With DFT (r2SCAN), we obtain for PKU-5 (Al4B6O15) a net magnetic moment of 0.00 μB/formula unit. With r²SCAN+rVV10, we obtain for rhombohedral Hg$_3$CdBr$_8$ in #166 a net magnetic moment of 0.00 μB/formula unit. With DFT (r2SCAN), we obtain for tetragonal LaGa$_6$ in #139 a net magnetic moment of 0.00 μB/formula unit. With r²SCAN+D3(BJ), we obtain for W2VS4Te2 in P3m1 (remark: another spin order may be lower) a net magnetic moment of 1.00 μB/formula unit. With hybrid DFT (HSE06), we obtain for rhombohedral MgHgO$_2$ in #166 a net magnetic moment of 0.00 μB/formula unit. Calculations on tetragonal NaSrGaTeO$_6$ in #82 with DFT (r2SCAN) yield a net magnetic moment of 0.00 μB/formula unit. Calculations on tetragonal Na$_2$Fe$_2$OTe$_2$ in #139 with DFT (LDA) (remark: another spin order may be lower) yield a net magnetic moment of 7.71 μB/formula unit. With DFT (r2SCAN), we obtain for tetragonal TiNb$_3$Zn in #99 a net magnetic moment of 0.00 μB/formula unit. Calculations on monoclinic Ca$_2$ZnNiRu in #8 with DFT (LDA) yield a net magnetic moment of 0.39 μB/formula unit. With DFT (r2SCAN), we obtain for monoclinic Fe$_2$AsO$_5$ in #15 a net magnetic moment of 0.00 μB/formula unit. Calculations on monoclinic Cs$_3$Na$_2$Ti$_8$O$_{18}$ in #6 with DFT (r2SCAN) (remark: the magnetic order is undecided) yield a net magnetic moment of 0.01 μB/formula unit. With SCAN, we obtain for La3AlC in Pm-3m a net magnetic moment of 0.00 μB/formula unit. With DFT (r2SCAN), we obtain for orthorhombic Mn$_2$Ni$_3$Rh$_3$ in #47 a net magnetic moment of 0.00 μB/formula unit. Calculations on inverse Heusler Fe$_2$CoSi with DFT (r2SCAN) yield a net magnetic moment of 5.16 μB/formula unit. Calculations on tetragonal AcMg$_2$Pd$_2$ in #139 with DFT (r2SCAN) yield a net magnetic moment of 0.00 μB/formula unit. Calculations on CsCu4Se3 in P4/mmm with DFT (PBEsol) yield a net magnetic moment of 0.00 μB/formula unit. With r²SCAN+rVV10, we obtain for TlSn5Br12 in C2/m a net magnetic moment of 1.00 μB/formula unit. Calculations on FeCo9Pt2 in P3m1 with DFT (LDA) (remark: another spin order may be lower) yield a net magnetic moment of 17.34 μB/formula unit. Calculations on tetragonal Cu$_3$MnO$_3$ in #136 with PBE+U (remark: another spin order may be lower) yield a net magnetic moment of 3.95 μB/formula unit. Calculations on trigonal GaTiO$_3$ in #147 with DFT (r2SCAN) yield a net magnetic moment of 0.00 μB/formula unit. With DFT (r2SCAN), we obtain for tetragonal lithium borohydride in #82 a net magnetic moment of 0.00 μB/formula unit. Calculations on orthorhombic Sr$_3$Ca$_5$Mn$_8$O$_{24}$ in #26 with r²SCAN+U yield a net magnetic moment of 0.00 μB/formula unit. Calculations on orthorhombic Li$_4$MnO$_4$ in #63 with PBE+U (remark: another spin order may be lower) yield a net magnetic moment of 3.00 μB/formula unit. With DFT (r2SCAN), we obtain for monoclinic Ta$_2$V$_2$C$_3$ in #12 a net magnetic moment of 0.00 μB/formula unit.